Computed values

Ba4(O2)Br6 (Cmc21)
functional: r2SCAN+rVV10
computed band gap: 4.05 eV

NbSbO4 (C2/c)
functional: HSE
remark: without LO-TO splitting
highest zone-center phonon frequency: 925 cm-1

MoAlB MAB phase (Cmcm)
functional: r2SCAN+rVV10
net magnetic moment: 0.00 μB/atom

TiNiGeSb (P4/nmm)
functional: r2SCAN+rVV10
density: 7.69 g/cm³
energy above competing phases: 202 meV/atom
cohesive energy: 4.54 eV/atom
states at Fermi level: 0.79 per eV per atom

HfPtCu (P4/nmm)
functional: r²SCAN
net magnetic moment: 0.00 μB/atom

RuCuAl4 (P4/nmm), substitutional Pt on the Ru site, 1 out of 4
functional: GGA-PBE
density of states within about 0.4 eV of the Fermi level: 0.420 states/eV per atom

PbSn2Br2F4 (C2/m)
functional: vdW-DF-cx
net magnetic moment: 0.00 μB/atom

CsCl-type RbBr (Pm-3m)
functional: r2SCAN+rVV10
density: 4.06 g/cm³
energy above competing phases: -315 meV/atom
cohesive energy: 3.14 eV/atom
experimental value: RbBr (Fm-3m): density 3.36 g/cm³, cohesive energy 3.05 eV per atom